{"compound": "tetragonal SrMgZnSn2", "space_group": "P4/nmm, tetragonal", "system": "119Sn Mössbauer spectroscopy", "method": "r2SCAN meta-GGA", "⟨δ⟩ relative to CaSnO3 or SnO2 [mm/s]": 2.01}